With r2SCAN+D3(BJ), we obtain for MgBe2Hg9S6Te6 (Cm, #8) a unit-cell volume (48 atoms) of 1327 Å³. With r²SCAN, we obtain for In3BP4 (Imm2, #44) a unit cell volume of 366.6 Å³ and a number of formula units Z of 2. Calculations on La4MgFe (F-43m, #216) with r²SCAN yield a cell volume (96 atoms) of 2967 Å³. Calculations on Li2Mg3PaSe6 (C2/m, #12) with r²SCAN yield a cell volume of 521.5 Å³ and a number of atoms in the cell of 24. Calculations on As2SeS2 (Pmn21, #31) with r2SCAN+rVV10 yield a volume of the conventional unit cell of 261.1 Å³, a number of formula units Z of 2 and a volume per atom of 26.11 Å³. With r²SCAN, we obtain for Ba2Rh4BiSb3 (P-4m2, #115) a unit cell volume of 236.6 Å³ and a number of atoms in the cell of 10. With r²SCAN, we obtain for herzenbergite (SnS) a volume of the unit cell (Z = 4) of 204.2 Å³ and a volume per atom of 25.53 Å³. With HSE06, we obtain for K2CP2 (I4/mmm, #139) (remark: doubtful: it relaxed to a cell whose proportions differ from the given one's by over 8%) a unit cell volume of 401.8 Å³ and a number of atoms in the cell of 10.